Simulation summary

When Lu5Pd2Sb (I4/mcm) is calculated with r²SCAN, the ΔE_hull is 0.0 meV/atom, the atomization energy per atom is 4.86 eV atom⁻¹, the total DOS at the Fermi energy is 0.44 per eV per atom, the band value of the electronic specific heat coefficient is 8.24 mJ/(mol K²), the ρ is 10.59 g/cm3 and the E_form (SOC) is -0.813 eV atom⁻¹.

We ran r²SCAN on Péligot's salt (potassium chlorochromate) (KCrO3Cl) and found that its lattice vibrational entropy at 50 K is 30.6 J/(mol K), its lattice vibrational entropy at 100 K is 73.2 J/(mol K), its lattice vibrational entropy at 200 K is 136.2 J/(mol K), its lattice vibrational entropy at 298 K is 180.0 J/(mol K), its lattice vibrational entropy at 600 K is 270.0 J/(mol K) and its lattice vibrational entropy at 1000 K is 342.0 J/(mol K).